Simulation summary

NiRuAl3 (space group #63) was studied in r2SCAN, where its cell volume V equals 261.8 Å³, its number of formula units Z equals 4 and its volume per atom equals 13.09 Å³.
Within PET-OMat-S+D3(BJ) (machine-learned potential), PbTiBr6 (space group #146) is found to have a volume of the unit cell (hexagonal axes, Z = 3) of 767.6 Å³.
Within optB88-vdW, AuIn3 (space group #223) is found to have a unit cell volume (8 atoms) of 201.9 Å³ and a volume per atom of 25.24 Å³.
MgSeO4 (space group #62) was studied in r2SCAN, where its unit cell volume equals 298.3 Å³ and its number of atoms in the cell equals 24.
HfTiSi4 (space group #22) was studied in PBEsol, where its unit cell volume equals 355.7 Å³ and its number of formula units Z equals 4.
Within PBE+D3(BJ), In2GaAlSb3As (space group #38) is found to have a unit-cell volume of 979.8 Å³ and a number of formula units Z of 4.
Ca2AlTiO5 (space group #46) was studied in r2SCAN, where its cell volume (36 atoms) equals 438.5 Å³ and its volume per atom equals 12.18 Å³.
Within r2SCAN, K31Ga11Te12 (space group #143) is found to have a unit cell volume of 2291 Å³, a number of formula units Z of 1 and a volume per atom of 42.42 Å³.
Within r2SCAN, Ag2InAlTe4 (space group I-4) is found to have a volume of the conventional unit cell (16 atoms) of 518.1 Å³ and a volume per atom of 32.38 Å³.
K2Na2HgAs2 (space group R-3m) was studied in PBEsol, where its unit-cell volume (hexagonal axes) equals 691.2 Å³, its number of formula units Z equals 3 and its volume per atom equals 32.92 Å³.
Within r²SCAN+rVV10, KNaCuBr4 (space group P-1) is found to have a volume of the unit cell (Z = 2) of 399.1 Å³.
epsilon-GaTe (space group #187) was studied in PET-OMat-S+D3(BJ) (machine-learned potential), where its unit cell volume equals 238.2 Å³ and its number of formula units Z equals 4.